Calculated properties

Compound; Space group; Functional; Volume of the conventional unit cell [Å³]; Number of atoms in the cell; Volume per atom [Å³]
cubic lithium (Li); Im-3m, No. 229; WC; 40.59; 2; 20.29